Calculated properties

We ran PBEsol on hexagonal Os (P63/mmc, No. 194) and found that its density of states within about 0.2 eV of the Fermi level is 0.588 states/eV per atom, its mean Fermi velocity is 8.015 10⁵ m/s, its Drude plasma energy (mean over directions) is 8.589 eV, its Drude plasma energy (in the basal plane) is 8.087 eV, its Drude plasma energy (along c) is 9.514 eV and its resistivity times mean free path, ρλ (mean over directions) is 5.489 10⁻¹⁶ Ω m².

When tetragonal vanadium tungsten nitride VWN (P4/nmm, No. 129) is calculated with PBE, the density of states within about 0.2 eV of the Fermi level is 0.446 states/eV per atom.

We ran rVV10 on cubic Tc (Fm-3m, No. 225) and found that its density of states within about 0.2 eV of the Fermi level is 1.163 states/eV per atom, its mean Fermi velocity is 6.501 10⁵ m/s, its shear modulus (Hill average) is 131.3 GPa, its Young's modulus (Hill average) is 341.4 GPa, its elastic constant C11 is 412.7 GPa and its elastic constant C12 is 221.7 GPa. As measured, Tc (hcp, P63/mmc) has a shear modulus of 122 GPa (polycrystal, 298 K) and a Young's modulus of 322 GPa.

We ran PBEsol on TiNbC2 (P4/mmm) and found that its density of states within about 0.2 eV of the Fermi level is 0.317 states/eV per atom, its mean Fermi velocity is 6.435 10⁵ m/s, its shear modulus (Hill average) is 220.7 GPa, its Young's modulus (Hill average) is 530.2 GPa, its elastic constant C11 is 577.5 GPa and its elastic constant C12 is 195.7 GPa.

We ran r2SCAN+SOC on C15 Rh2Sr and found that its density of states within about 0.2 eV of the Fermi level is 1.039 states/eV per atom.

When the (100) surface of MnP-type NiSi (Pnma) (5.2 Å film) is calculated with PBE, the density of states within about 0.2 eV of the Fermi level is 0.724 states/eV per atom.

We ran SCAN on face-centered cubic Au and found that its density of states within about 0.2 eV of the Fermi level is 0.274 states/eV per atom, its mean Fermi velocity is 13.91 10⁵ m/s, its shear modulus (Hill average) is 14.16 GPa, its Young's modulus (Hill average) is 41.32 GPa, its elastic constant C11 is 179.3 GPa and its elastic constant C12 is 162.1 GPa. As measured, Au (Fm-3m) has a shear modulus of 28 GPa (fcc, 293 K), a Young's modulus of 80 GPa, a C11 of 186 GPa (fcc, single crystal, 298 K) and a C12 of 157 GPa (fcc).

We ran PBE on FeSi-type AlPt (external pressure of 1.5 GPa) and found that its density of states within about 0.2 eV of the Fermi level is 0.164 states/eV per atom.